crystal	symmetry	system	theory	result
Ti2CuAl	#123	-	r²SCAN	lowest zone-center optical phonon frequency (negative if imaginary) 158.0 cm⁻¹
W3Re	#131	-	PBEsol	lowest zone-center optical phonon frequency (negative if imaginary) 87.40 cm⁻¹; phonon-limited basal-plane resistivity at 300 K 38.63 μΩ cm; phonon-induced electrical resistivity in the c direction at 300 K 41.13 μΩ cm; electron-phonon coupling strength λ 0.939; electron mean free path at 300 K 2.584 nm
TiCuAl2	P4/mmm	-	PBEsol	lowest zone-center optical phonon frequency (negative if imaginary) 156.7 cm⁻¹; phonon-limited basal-plane resistivity at 300 K 16.72 μΩ cm; phonon-induced electrical resistivity in the c direction at 300 K 25.75 μΩ cm; electron-phonon coupling strength λ 0.374; electron mean free path at 300 K 6.487 nm
LuVS4	#141	-	PET-OMAD-S+D3(BJ) (machine-learned potential)	lowest zone-center optical phonon frequency (negative if imaginary) -52.01 cm⁻¹
RuCuAl	#216	-	LDA	lowest zone-center optical phonon frequency (negative if imaginary) 228.7 cm⁻¹
HfZrCN	#156	-	r²SCAN	lowest zone-center optical phonon frequency (negative if imaginary) 159.0 cm⁻¹; phonon-limited basal-plane resistivity at 300 K 38.38 μΩ cm; phonon-induced electrical resistivity in the c direction at 300 K 19.96 μΩ cm; electron-phonon coupling strength λ 0.553; electron mean free path at 300 K 5.488 nm
TaHf2C3	#164	-	r²SCAN	lowest zone-center optical phonon frequency (negative if imaginary) 99.22 cm⁻¹
CaC2-type barium peroxide	-	-	PBEsol	lowest zone-center optical phonon frequency (negative if imaginary) 163.6 cm⁻¹
WMoIrCu	#25	-	PET-OMat-S (machine-learned potential)	lowest zone-center optical phonon frequency (negative if imaginary) 94.54 cm⁻¹
wurtzite zinc sulfide	#186	-	PW91	lowest zone-center optical phonon frequency (negative if imaginary) 71.28 cm⁻¹
wurtzite zinc selenide	#186	+2% biaxial strain parallel to (0001), zero out-of-plane strain	PBE	lowest zone-center optical phonon frequency (negative if imaginary) 51.92 cm⁻¹
ordered W0.5Mo0.5Ge0.5Si0.5	#156	-	PBEsol	lowest zone-center optical phonon frequency (negative if imaginary) 162.4 cm⁻¹; phonon-limited basal-plane resistivity at 300 K 22.29 μΩ cm; phonon-induced electrical resistivity in the c direction at 300 K 10.92 μΩ cm; electron-phonon coupling strength λ 0.218; electron mean free path at 300 K 12.45 nm